DFT results

At the DFT-r2SCAN level, SrZnAsH (space group P4/nmm) shows an avg. Bader charge (Sr) of 1.49 e, an avg. Bader charge (Zn) of 0.51 e, an avg. Bader charge (As) of -1.24 e and an avg. Bader charge (H) of -0.75 e. According to r²SCAN+rVV10, LaSn2Sb2 (space group Cmcm, orthorhombic) has an avg. Bader charge (La) of 1.49 e, an avg. Bader charge (Sn) of 0.05 e and an avg. Bader charge (Sb) of -0.80 e.